| Crystal | Symmetry | Functional | Result |
|---|---|---|---|
| LaPd2Ga3 | P6/mmm | r²SCAN | interband imaginary permittivity ε″ at 3 eV 8.6; interband imaginary permittivity ε″ at 5 eV 10 |
| GaSb/Al0.9375Ga0.0625Sb on GaSb(001) | - | HSE06 + spin-orbit coupling | conduction band offset of Al0.9375Ga0.0625Sb with respect to GaSb 0.414 eV; valence band offset of GaSb with respect to Al0.9375Ga0.0625Sb 0.420 eV; calculated band gap Eg of GaSb 0.589 eV; calculated band gap Eg of Al0.9375Ga0.0625Sb 1.423 eV |
| Sc6BS5 | C2/m | r²SCAN | interband imaginary permittivity ε″ at 0.5 eV 13; interband imaginary permittivity ε″ at 0.75 eV 9.3; interband imaginary permittivity ε″ at 1 eV 5.6; interband imaginary permittivity ε″ at 1.25 eV 3.2; interband imaginary permittivity ε″ at 1.5 eV 2.6; interband imaginary permittivity ε″ at 2 eV 7.2 |
| TlPuS2 | P63/mmc | r2SCAN+rVV10 | electron effective mass m* 3.60 mₑ |